* BiZnO2Cl [P4mm]: HSE06 calculated band-gap energy 3.30 eV
* rock-salt CaS, +1.6% (111) biaxial strain: PBEsol calculated band-gap energy 2.11 eV [expt.: unstrained CaS (NaCl structure, Fm-3m): band gap = 4.43 eV (2 K, indirect, X-Gamma)]